DFT results

| Crystal | Space group | Theory | Volume per atom [Å^3/atom] |
|---|---|---|---|
| aluminum lanthanum nickel arsenide (AlLaNi<sub>2</sub>As<sub>2</sub>) | #164 | MS0 | 16 |
| Mo<sub>3</sub>VO<sub>11</sub>F | #1 | r²SCAN+U | 13 |